At the r2SCAN+rVV10 with HSE06 band edges level, R3m KNO$_3$(11-20) with a P6$_3$/mmc Ru(0001) overlayer (remark: this method failed a lab check: a barrier's change between two metals on one substrate) shows an n-type Schottky barrier of 0.510 eV and a p-type Schottky barrier of 4.54 eV.
At the r2SCAN+U level, MnPtO4 (Cmmm) shows a magnetic polarization J of 0.61 T and a spin polarisation P(E$_F$) of 32 %.
According to HSE06, TlInSc$_2$O$_4$ (Cm) has a calculated electronic band gap of 2.5 eV.
According to r2SCAN+DMFT at 600 K with a fixed double counting, Y$_6$CrTe$_2$ (P-62m) (double counting: fixed, bands: r2scan, kelvin: 600) has a smaller of the magnetic-ion shares of the valence and conduction band edge states in DMFT, taken as 0 when no gap exists or a wide band sets it of 0.00 %.
At the r2SCAN+rVV10 level, RbKGe$_2$Br$_6$ (C2/c) shows a K quadrupolar coupling magnitude of 0.773 MHz, a highest zero-field quadrupole resonance frequency of the K nuclei of 0.396 MHz, a main component V$_{zz}$ of the EFG tensor at Ge of -7.75 ×10²¹ V/m², an EFG asymmetry parameter η at the Ge site of 0.27, a Ge quadrupolar coupling magnitude of 36.7 MHz and a highest zero-field quadrupole resonance frequency of the Ge nuclei of 6.08 MHz.
According to r2SCAN, MgFeCo (Imma) has a local magnetic moment on Mg of -0.13 μB, a local magnetic moment on Fe of 2.82 μB and a local magnetic moment on Co of 1.83 μB.
According to r2SCAN, Ta$_6$Zn$_7$ (R-3m) has a mean atoms-in-molecules (AIM) charge on Ta of 0.49 e and a mean atoms-in-molecules (AIM) charge on Zn of -0.42 e.
According to PBEsol, SrRuTeO6 (P312) (-2.25% biaxial strain in the (0001) plane) has an average volume per atom of 14 Å³ per atom.